We ran r2SCAN with spin–orbit coupling on electron carriers in aeschynite-type CaTa2O6 and found that its maximum S²σ/τ at 300 K is 8.8 ×10¹⁰ W/(m K² s), its maximum S²σ/τ at 600 K is 25 ×10¹⁰ W/(m K² s) and its maximum S²σ/τ at 900 K is 38 ×10¹⁰ W/(m K² s).
When Mg3CoPt12 (P4/mmm) is calculated with DFT-r2SCAN, the density of states at the Fermi energy is 0.79 per eV per atom.
When ScAuCu (Cmcm, no. 63) is calculated with BLYP (remark: doubtful: it includes the strain energy of another functional's geometry), the formation energy is -0.56 eV atom⁻¹.
When TiRh2Au (P4/mmm, no. 123) is calculated with DFT-r2SCAN, the slope of ln(magnetic moment) vs. ln(volume) is 8.57 and the bulk modulus is 223 GPa.
We ran r2SCAN+rVV10 on Mg4Se3S (R3m) (at 300 K) and found that its phonon frequency below which 50% of the heat is carried is 57 cm^-1 and its phonon frequency below which 90% of the heat is carried is 113 cm^-1.
We ran PBE0 on YSbO3 (R3m, no. 160) and found that its theoretical bandgap is 5.47 eV.
We ran DFT-r2SCAN on HgGa4P4Se (R3m, no. 160) and found that its bulk modulus B is 79 GPa.
We ran DFT-r2SCAN on Ca5Ga6 (Cmmm, no. 65) and found that its reflectivity (450 nm) is 43 %, its reflectivity (550 nm) is 48 %, its reflectivity (633 nm) is 54 % and its reflectivity (650 nm) is 55 %.
When pyrite-type GeN2 (Pa-3, no. 205) is calculated with DFT-r2SCAN, the rigidity modulus is 250 GPa and the Young modulus is 574 GPa.
We ran r2SCAN+U on ZnFeF4 (Cmmm, no. 65) and found that its averaged Zn self-IFC is 171 N/m, its averaged Fe self-IFC is 196 N/m and its averaged F self-IFC is 108 N/m.
We ran DFT-r2SCAN on Ag2P2O7 (C2/c, no. 15) (at 600 kelvin) and found that its cubic anharmonicity of the forces at classical thermal amplitudes as a percentage of the harmonic term is 20, its percent of heat-carrying phonon scattering due to four-phonon processes is 42 and its percentage contribution of tunneling to thermal conductivity is 38.
We ran DFT-r2SCAN on DyNiGe3 (Cmmm, no. 65) and found that its density of states at the Fermi energy is 0.25 per eV per atom.
We ran PET-OMat-S (machine-learned potential) on Rb2CuAgHfTe4 (C222, no. 21) and found that its Voigt–Reuss–Hill shear modulus is 9.86 GPa, its isotropic Young's modulus in the Voigt–Reuss–Hill (VRH) scheme is 25.09 GPa, its maximum zone-centre vibrational frequency of the computational cell is 190.4 cm^-1, its Rb2Cu2HfTe4–Rb2Ag2HfTe4 mixing energy (C222 endmembers as reference) is -1.421 meV/atom, its Poisson's ratio (Voigt–Reuss–Hill average) is 0.272 and its polycrystalline longitudinal elastic wave velocity v_l is 2.392 km s⁻¹.
When Fe3ZnAl4 (P4/mmm, no. 123) is calculated with DFT-r2SCAN, the local magnetic moment on Zn is 0.04 μB.
When AgZn6Al3 (P-3m1, no. 164) is calculated with DFT-r2SCAN, the ρλ along the worst axis is 10.9 ×10⁻¹⁶ Ω m².
We ran DFT-HSE06 on O_i–Sb_Ge in α-Ge and found that its E_b (positive = bound) for E_F at the VBM is 0.00 eV, its E_b (positive = bound) for E_F at midgap is 0.00 eV, its E_b (positive = bound) for E_F at the CBM is 0.00 eV and its E_b (positive = bound) for neutral defects is 0.00 eV.
We ran r2SCAN+rVV10 on Sm2Te5 (Cmcm, no. 63) and found that its total DOS at the Fermi energy calculated with SOC is 0.17 per eV per atom.
When dilute-limit Te incorporation in CaAu3Ga (Pa-3, no. 205) is calculated with DFT-r2SCAN (remark: it replaces Au; with a chemical potential of -0.34 eV for the replaced atom), the enthalpy of solution from the pure element is 0.17 eV.
When FeCo2Ni (P4/mmm, no. 123) is calculated with DFT-r2SCAN, the mean atomic volume is 10.9 Å^3/atom.
We ran r2SCAN with HSE06 band edges on Mn on Li's site in LiGeBO4 (I-4) (in the growth that favours it most) (remark: further charges may be stable) and found that its defect formation energy at mid-gap is 0.10 eV.
We ran DFT-r2SCAN on CaPd6Bi4 (P-6m2, no. 187) and found that its electric field gradient V_zz at Ca is -1.21 ×10²¹ V/m², its (V_xx − V_yy)/V_zz at the Ca site is 0.00, its abs(C_Q) for Ca is 1.20 MHz and its highest-frequency Ca NQR line is 0.257 MHz.
We ran HISS on Hf2SiNi4Ge4 (Immm, no. 71) and found that its D(E) averaged from about 0.4 eV below to about 0.4 eV above E_F is 0.282 states/eV per atom.
We ran r2SCAN+U+rVV10 on CdI2-type VCl2 (P-3m1) (at 600 K) and found that its κ_L along a in a single 100 nm grain is 6.7 W/m-K, its grain-interior phonon thermal conductivity parallel to b at 100 nm grain size is 6.7 W/m-K and its intragranular κ_lat along the c axis (grain size 100 nm) is 0.60 W/m-K.
We ran DFT-r2SCAN on YAuSe2 (P-421m, no. 113) and found that its formation energy is -1.31 eV atom⁻¹.